Computed values

crystal  space group  system  method  remark  result
Al₈Rh₉Ni₃Co₄  Pmma  -  r2SCAN  the magnetic order is undecided  largest atomic moment 2.00 μB; magnetisation 0.40 T; size of the spin polarisation at Fermi level 53 %; lead of parallel spins over the best other order 0.0 meV per magnetic atom
Mg₂Ca₂Sr  P4/mbm  -  r2SCAN  metallic, and in good metals electrons carry most of the heat  bulk over shear modulus 2.06; longitudinal sound speed 4.29 km/s; transverse sound speed 2.33 km/s; mean sound speed 2.60 km/s; Debye temperature 232 K; minimum lattice thermal conductivity 0.45 W/(m K)
orthorhombic perovskite ZrSrO₃  Pnma  -  r2SCAN  -  rms displacement along one axis at 298 K (Sr) 0.086 Å; rms displacement along one axis at 298 K (Zr) 0.058 Å; rms displacement along one axis at 298 K (O) 0.090 Å
CrAg₂KCl₆  R3  -  r2SCAN+U+rVV10  -  site moments (Cr) 2.76 μB
Al₄Au₂Pd₃  C2/m  -  r2SCAN  -  plasma frequency 6.62 eV; rms Fermi velocity 10.6 ×10⁵ m/s; resistivity times mean free path 12.2 ×10⁻¹⁶ Ω m²; lowest plasma frequency 5.76 eV; highest plasma frequency 7.04 eV; resistivity times mean free path along best axis 11.0 ×10⁻¹⁶ Ω m²
RuLaBN  P4/nmm  -  r2SCAN  -  log moment slope with log volume 7.62; hydrostatic bulk modulus 178 GPa
Cu3Se2S  Cc  -  r2SCAN  -  resistivity times mean free path along worst axis 10.4 ×10⁻¹⁶ Ω m²
Cu₂AgPSe₄  I4̄2m  -  HSE06 with spin–orbit coupling  -  undoped Seebeck coefficient (a, 600 K) -556 μV/K; undoped Seebeck coefficient (a, 900 K) -318 μV/K; undoped Seebeck coefficient (c, 600 K) -562 μV/K; undoped Seebeck coefficient (c, 900 K) -302 μV/K
AuSrBaP  F4̄3m  hole transport  HSE06 with spin–orbit coupling  -  Seebeck coefficient at 900 K (doping 1e+18 per cm³) 309 μV/K; Seebeck coefficient at 900 K (doping 1e+19 per cm³) 504 μV/K; Seebeck coefficient at 900 K (doping 1e+20 per cm³) 319 μV/K; Seebeck coefficient at 900 K (doping 1e+21 per cm³) 148 μV/K
Be₂Mn  P6₃/mmc  -  r2SCAN  -  calculated band gap 0.00 eV
Sn₂PuTlBr₈  P1̄  -  r2SCAN+U  -  electrons per atom (filled shells, Sn 5s) 1.9; band centre from the valence band top (filled shells, Sn 5s) -5.05 eV; electrons per atom (filled shells, Sn 5p) 1.4; electrons per atom (filled shells, Br 4p) 5.3; band centre from the valence band top (filled shells, Br 4p) -2.12 eV
AgSr₂  I4/mcm  -  r2SCAN  -  unscreened plasma energy of free electrons 3.61 eV; lowest plasmon 4.38 eV; width of clear window above plasmon 0.00 eV; plasmonic quality −ε1/ε2 at 633 nm 1.3; sunlight absorbed by an opaque piece 32 %; daylight through a 10 nm film 54 %